Calculated properties

We ran r²SCAN+DMFT at 600 K with a fixed double counting on Ti6Fe7Zn5 [R-3m] (double counting: fixed, bands: r2scan, kelvin: 600) and found that its magnetic ions' share of the states at the poorer edge of the gap by DMFT, taken as 0 if there is no gap or a wide band sets it is 0.00 % and its electronic heat capacity coefficient by DMFT is 128 mJ/(mol K²).
We ran r²SCAN on Ag6CdF12 [R-3] and found that its energy above hull is 38 meV/atom, its cohesive energy is 2.96 eV/atom, its states at Fermi level is 0.37 per eV per atom, its unenhanced Sommerfeld coefficient is 16.7 mJ/(mol K²) and its density is 5.81 g/cm³.